{"formula": "Mg3Ag4Ga2", "sg": "C2/m", "xc": "DFT (r2SCAN)", "orbital-resolved DOS at E_F for Ag 4d (eV⁻¹ per Ag atom)": 0.033, "orbital-resolved DOS at E_F for Ga 4s (eV⁻¹ per Ga atom)": 0.059, "orbital-resolved DOS at E_F for Ga 4p (eV⁻¹ per Ga atom)": 0.35}